First-principles data

Crystal, Space group, Theory, EFG tensor eigenvalue Vzz for Ba [×10²¹ V/m²], Electric field gradient asymmetry η at the barium nucleus, Ba quadrupolar coupling magnitude [MHz], Highest NQR transition frequency for Ba [MHz], EFG tensor eigenvalue Vzz for Ga [×10²¹ V/m²], Electric field gradient asymmetry η at the gallium nucleus
BaPt3AuGa, P-6m2, r²SCAN, 7.39, 0.00, 42.2, 21.1, -9.93, 0.00